DFT results

[r2SCANh] LuBiS3 (Pnma): unit cell volume = 484.0 Å³, number of formula units Z = 4
[r2SCAN+D3] B2 thallium(I) chloride (remark: D3 may have made this false): cell volume V (Z = 1) = 55.30 Å³
[PBEsol] Ga2O3 (Cc): unit cell volume (Z = 8) = 414.4 Å³, volume per atom = 10.36 Å³
[r2SCAN] CuPd₈V₂ (C2/m): cell volume V (22 atoms) = 317.2 Å³
[r2SCAN+U] Ga₂CoO₅ (P-1): cell volume (Z = 10) = 844.0 Å³, volume per atom = 10.55 Å³
[r2SCAN+U] Ca3V2O7 (Cmc21): cell volume (Z = 4) = 550.6 Å³, volume per atom = 11.47 Å³
[MACE-MPA-0 (machine-learned potential)] MgAs₂O₄ (C2/m): unit-cell volume = 217.8 Å³, number of atoms in the cell = 14, volume per atom = 15.56 Å³
[r2SCAN+rVV10] BiAg (Pmma): cell volume = 194.8 Å³, number of atoms in the cell = 8